DFT results

Q: What does MACE-MPA-0 (machine-learned potential) give for Ti2AlSb3 (P-4m2)?
A: The enthalpy of formation is -0.36 eV per atom.

Q: What does r2SCAN give for tetragonal V3P (P42/n, tetragonal)?
A: The smallest vanadium–vanadium separation d_min is 2.30 Å and the d_NN(V–P) is 2.35 Å.

Q: What does r2SCAN+U give for triclinic Mn2FeMoO6 (P1, triclinic)?
A: The mass per unit volume is 5.38 g/cm³ and the formation energy ΔE_cp relative to the most competing phases is 68 meV atom⁻¹.

Task: estimate the r2SCAN+U+rVV10 result for monoclinic Fe2SnBr8 (C2/m, monoclinic).
Answer: volume 32.9 Å³ per atom

Q: What does r2SCAN give for orthorhombic Sc2Ni (Pnma, orthorhombic)?
A: The ħω_p is 2.39 eV, the Fermi velocity v_F (rms) is 1.98 ×10⁵ m/s, the resistivity–mean free path product (ρλ) is 18.2 ×10⁻¹⁶ Ω m², the smallest intraband plasma frequency is 1.74 eV, the maximum Drude plasma frequency is 3.03 eV and the electrical resistivity times electron mean free path (ρ·λ) for transport along the best axis is 12.0 ×10⁻¹⁶ Ω m².

Q: What does r2SCAN give for monoclinic Sc4CuAl (Cm, monoclinic)?
A: The volume dependence of the magnetic moment, ∂ln m/∂ln V is 0.19 and the bulk modulus of elasticity is 69.4 GPa.

Q: What does r2SCAN+rVV10 give for cubic Cu3HfTe4 (P-43m, cubic)?
A: The Re(ε) at 633 nm is 7.9 and the ε″(633 nm) is 0.73.

Task: estimate the r2SCAN+rVV10 result for orthorhombic BaTm2Se4 (Pnma, orthorhombic) (temp. 300 K).
Answer: lattice thermal conductivity κ_L of an individual 100 nm crystallite along the a axis 1.2 W/m·K, κ_L along b in a single 100 nm grain 2.9 W/m·K and lattice thermal conductivity along the c axis within a single 100 nm grain 1.3 W/m·K

Task: estimate the r2SCAN+rVV10 result for ZnSnSbAs (Cc).
Answer: average phonon frequency of the Zn atoms 145 cm⁻¹, average phonon frequency of the Sn atoms 131 cm⁻¹, average phonon frequency of the Sb atoms 125 cm⁻¹ and average phonon frequency of the As atoms 170 cm⁻¹

Q: What does r2SCAN+rVV10 give for the (110) surface of Zr2InAl (P4/mmm) (8.6 Å film)?
A: The surface energy γ is 1.64 J m-2.

Q: What does r2SCAN+U give for monoclinic Ba5SrLa2Fe4O15 (Cc, monoclinic)?
A: The Ba 5p PDOS per atom integrated over occupied states is 5.9, the normalized first moment of the occupied Ba 5p projected density of states about the VBM is -11.26 eV, the La 5d PDOS per atom integrated over occupied states is 1.2, the normalized first moment of the occupied La 5d projected density of states about the VBM is -2.66 eV, the La 4f PDOS per atom integrated over occupied states is 0.2 and the normalized first moment of the occupied La 4f projected density of states about the VBM is -1.74 eV.

Q: What does r2SCAN give for Cu4Te2SeS (I-42m) (remark: metallic, and in good metals electrons carry most of the heat)?
A: The B/G is 4.72, the longitudinal speed of sound is 3.95 km s⁻¹, the transverse elastic wave velocity v_t is 1.61 km s⁻¹, the Debye sound velocity v_D is 1.82 km s⁻¹, the Debye temperature θ_D is 195 K and the κ_min is 0.52 W/m·K.